r²SCAN predicts that Sc3CoAl5 (space group Amm2) has a formation energy from the elements of -0.48 eV atom⁻¹.